First-principles data

- monoclinic ScInO3 (C2/m, No. 12): MACE-MPA-0 (machine-learned potential) unit-cell volume (20 atoms) 259.8 Å³
- hexagonal SnMoTe4 (P-6m2, No. 187): DFT-LDA unit-cell volume 163.4 Å³, number of formula units Z 1
- tetragonal perovskite SrTaNO2: DFT (PBEsol) unit cell volume 256.9 Å³, number of atoms in the cell 20
- α-NiS (P63/mmc, No. 194): DFT (PBEsol) unit cell volume (4 atoms) 50.97 Å³
- tetragonal InGaAl2N4 (P-42m, No. 111): PET-OMat-S (machine-learned potential) unit-cell volume (8 atoms) 97.14 Å³
- ScInN (P4/nmm): r2SCAN meta-GGA volume of the conventional unit cell 1279 Å³, number of formula units Z 26
- orthorhombic ThTlCuSe3 (Cmcm, No. 63): r2SCAN meta-GGA unit cell volume (24 atoms) 667.3 Å³
- trigonal Mg4Hg2STe5 (P3m1, No. 156): DFT (PBEsol) conventional cell volume 301.7 Å³, number of formula units Z 1